Computed values

Crystal	Symmetry	Functional	Remark	Result
gadolinium titanate	Cmc2_1	r2SCAN	-	total spin moment per formula unit 7.00 μB
CuAl2O4	Fd-3m	r²SCAN+D3(BJ)	-	total magnetic moment 1.00 μB per formula unit
Cd4SiTe6	Cc	r²SCAN+rVV10	-	net moment 0.00 μB/formula unit
strontium nickel oxide Sr4NiO6	R-3c	r2SCAN	-	magnetic moment 0.00 μB per formula unit
V3WIr4 intermetallic	Cmmm	r2SCAN	the magnetic order is undecided	net magnetic moment 0.73 μB/formula unit
yttrium palladium arsenide Y3Pd4As4	Immm	r2SCAN	-	total magnetic moment per formula unit 0.00 μB
Zn2AlO3F	P4_1	r2SCAN	-	net magnetic moment 0.00 μB per formula unit
VPtSe4	P-3m1	rev-vdW-DF2	another spin order may be lower	total magnetic moment per formula unit 1.22 μB
strontium yttrium bismuth selenide SrY2BiSe6	P-1	r2SCAN	-	magnetic moment per formula unit 0.00 μB
CoAu3 intermetallic	Pm-3m	LAK	not the ground state	total magnetic moment per formula unit 1.98 μB
KLaSbH	P4/nmm	r²SCAN+rVV10	-	total spin moment 0.00 μB/formula unit
SrHfPd2 intermetallic	P4/mmm	r2SCAN	-	total magnetic moment 0.00 μB/formula unit
ZnGaO(BO3)	Pnma	r2SCAN	-	total spin moment 0.00 μB per formula unit
NbFe2	Fd-3m	r2SCAN	-	total magnetic moment 4.43 μB/formula unit
CoPd2Ni intermetallic	Cm	LDA (VWN)	another spin order may be lower	magnetic moment 3.17 μB per formula unit
scandium niobium cobalt silicide ScNbCo2Si2	Pmn2_1	r2SCAN	the magnetic order is undecided	total magnetic moment per formula unit 1.51 μB
barium lutetium zinc oxide BaLu2ZnO5	Pmmn	r2SCAN	-	total magnetic moment per formula unit 0.00 μB
thallium titanium fluoride TlTi2F7	I4/mmm	r2SCAN	-	total magnetic moment per formula unit 0.00 μB
TaNbWVS8	Pmm2	SOGGA	doubtful; another spin order may be lower	net moment 1.45 μB/formula unit
yttrium molybdenum nitride YMo4N5	Pbcm	r2SCAN	-	magnetic moment 0.00 μB/formula unit
Bi(CO3)F	Amm2	HSE06	-	net moment 0.00 μB/formula unit
cesium gallium antimonide CsGaSb2	Cmme	r²SCAN+rVV10	-	magnetic moment 0.00 μB/formula unit
Sr2AsF	Pmmn	r2SCAN	-	total magnetic moment per formula unit 0.00 μB
Cu2Zn8S9	P3m1	r2SCAN	-	magnetic moment 0.00 μB/formula unit
Sc2VNiO6	P21/c	HSE06	another spin order may be lower	magnetic moment 3.0 μB/formula unit
LiBaSr2Sc2GaAs2O5	Cmme	r2SCAN	-	magnetic moment 0.00 μB/formula unit
Cu4TiTe4	P-43m	r2SCAN	-	magnetic moment per formula unit 0.00 μB
RhWO5	Pmma	r2SCAN	another spin order may be lower	total spin moment 0.69 μB per formula unit
PtAlO2	R-3m	HSE06	-	total spin moment per formula unit 0.00 μB
Cs3NiO2(O2)2	P-1	r²SCAN+U	-	magnetic moment 0.00 μB per formula unit
Mn2Co3PtNi2 intermetallic	Pmm2	OFR2	another spin order may be lower	total spin moment 13.64 μB per formula unit
HfRuRh2In2 intermetallic	P4mm	PBEsol	-	magnetic moment 0.00 μB per formula unit